DFT results

Ti3IrO in Cmcm was studied in DFT (r2SCAN), where its elastic stiffness C11 equals 352 GPa, its elastic stiffness C12 equals 152 GPa, its elastic stiffness C13 equals 107 GPa, its elastic stiffness C22 equals 308 GPa, its elastic stiffness C23 equals 165 GPa and its elastic stiffness C33 equals 358 GPa.

CdMg₂Te₃ in No. 9 was studied in r2SCAN+rVV10 and r2SCAN, where its elastic stiffness C44 equals 11.4 GPa, its elastic stiffness C55 equals 11.5 GPa, its elastic stiffness C66 equals 15.1 GPa, its elastic stiffness C15 equals 5.1 GPa, its elastic stiffness C25 equals -5.2 GPa and its elastic stiffness C35 equals -0.1 GPa.

Within DFT (r2SCAN), SrCaY2In4 in R-3m is found to have an elastic stiffness C11 of 92.5 GPa, an elastic stiffness C12 of 30.4 GPa, an elastic stiffness C13 of 20.7 GPa, an elastic stiffness C33 of 97.9 GPa, an elastic stiffness C44 of 20.3 GPa and an elastic stiffness C14 of -15.0 GPa.

Within DFT (r2SCAN), Ca3Pd2Ga9 in Immm is found to have an elastic stiffness C11 of 152 GPa, an elastic stiffness C12 of 51.7 GPa, an elastic stiffness C13 of 39.8 GPa, an elastic stiffness C22 of 126 GPa, an elastic stiffness C23 of 44.0 GPa and an elastic stiffness C33 of 146 GPa.